InAgAu2Co (space group P3m1) | DFT-r2SCAN | cell volume V (5 atoms) 94.49 Å³ | volume per atom 18.90 Å³
InAlNi2Ca (space group I-4m2) | MACE-MPA-0 (machine-learned potential) | cell volume V 186.5 Å³ | number of formula units Z 2
Ti4NiPt (space group P4/mmm) | AM05 | cell volume V 89.46 Å³ | number of atoms in the cell 6
In4Au3CuAgPd3 (space group P3m1) | DFT-PBEsol | cell volume V 204.3 Å³ | number of atoms in the cell 12 | volume per atom 17.03 Å³
BrI (space group Cmcm) | rev-vdW-DF2 (remark: doubtful: it relaxed to a cell whose proportions differ from the given one's by over 8%) | cell volume V (Z = 4) 287.7 Å³
GaAlNAs (space group P3m1) | SevenNet-l3i5 (machine-learned potential) | cell volume V (Z = 2) 134.0 Å³
GdNaCs4O4 (space group I222) | DFT-r2SCAN | cell volume V 495.0 Å³ | number of atoms in the cell 20
Na3K2H5 (space group C2/m) | DFT-r2SCAN | cell volume V 346.2 Å³ | number of formula units Z 2